Calculated properties

compound  symmetry  system  method  remark  result
B2AsP  P3m1  H(i) center  r²SCAN+rVV10, against HSE06's band edges  -  donor ionisation energy (E_C − E_D) 1.30 eV; acceptor level above the VBM 0.53 eV; deepest defect energy level (above the VBM or below the CBM, whichever is closer) 0.53 eV; formation energy of H_i⁺ at the VBM 2.83 eV
zinc-blende MgTe  -  Bi(Te) center  r²SCAN+rVV10, against HSE06's band edges  -  donor ionisation energy (E_C − E_D) 2.79 eV; acceptor level above the VBM 1.45 eV; deepest defect energy level (above the VBM or below the CBM, whichever is closer) 1.45 eV
MgZnSi2As4  I-4  Ge(As) center  r²SCAN, against HSE06's band edges  -  donor ionisation energy (E_C − E_D) 1.71 eV; deepest defect energy level (above the VBM or below the CBM, whichever is closer) 0.69 eV; acceptor level above the VBM 0.69 eV; classical carrier capture barrier ΔE_b 0.95 eV; acceptor-related emission peak energy 0.90 eV
TmCu3I3Br3  P-31m  interstitial H  r²SCAN+rVV10, against HSE06's band edges  4f levels left out  donor ionisation energy (E_C − E_D) 2.19 eV; acceptor level above the VBM 0.70 eV; deepest defect energy level (above the VBM or below the CBM, whichever is closer) 0.70 eV
Cu3Ga3Te4Se2  C2  Cr on Cu's site  r²SCAN+rVV10, against HSE06's band edges  -  donor ionisation energy (E_C − E_D) 0.77 eV; deepest defect energy level (above the VBM or below the CBM, whichever is closer) 0.54 eV; defect PL peak position 0.67 eV; classical carrier capture barrier ΔE_b 1.14 eV
Zn3BeSe4  P-43m  Si(Se) center  r²SCAN, against HSE06's band edges  -  donor ionisation energy (E_C − E_D) 2.43 eV